Compound & Symmetry & Theory & Remark & Result \\
\hline
Hf2Sn & I4/mcm & PET-MAD-S 1.6 (machine-learned potential) & - & volume of the conventional unit cell 264.0 Å³; number of formula units Z 4 \\
YbGa$_{6}$ & P4/nbm & DFT (r2SCAN) & - & conventional cell volume 269.9 Å³; number of atoms in the cell 14 \\
SnGeS$_{3}$ & P2$_{1}$/c & vdW-DF-cx & - & volume of the unit cell 474.2 Å³; number of atoms in the cell 20; volume per atom 23.71 Å³ \\
Hf$_{3}$Zr$_{3}$Al$_{2}$C$_{2}$ & Cm & DFT (r2SCAN) & - & volume of the unit cell 354.6 Å³; number of formula units Z 2; volume per atom 17.73 Å³ \\
NbWSn$_{2}$S$_{8}$ & Cm & PBE+D3(BJ) & - & unit cell volume (Z = 2) 490.5 Å³; volume per atom 20.44 Å³ \\
CaCrCuAs$_{2}$ & I$\bar{4}$m2 & DFT (r2SCAN) & - & cell volume 191.2 Å³; number of formula units Z 2 \\
Sr$_{2}$HfZrO$_{6}$ & Fm$\bar{3}$m & MACE-MPA-0 (machine-learned potential) & - & volume of the unit cell 579.4 Å³; number of formula units Z 4; volume per atom 14.48 Å³ \\
Li4WO4 & I4/m & SevenNet-0+D3(BJ) (machine-learned potential) & doubtful: it relaxed to a cell whose proportions differ from the given one's by over 8% & unit cell volume 188.5 Å³; number of atoms in the cell 18 \\
Ta$_{2}$As$_{4}$O$_{15}$ & P2$_{1}$ & DFT (r2SCAN) & - & volume of the unit cell (42 atoms) 644.3 Å³ \\
Ba3MgO4 & Cmmm & DFT (PBEsol) & - & unit cell volume (16 atoms) 292.1 Å³ \\
RuSn$_{8}$ & P$\bar{6}$2m & r²SCAN+SOC & - & volume of the conventional unit cell 230.0 Å³; number of formula units Z 1 \\
KSrWNbO$_{6}$ & F$\bar{4}$3m & SevenNet-l3i5 (machine-learned potential) & - & unit cell volume 541.7 Å³; number of atoms in the cell 40; volume per atom 13.54 Å³ \\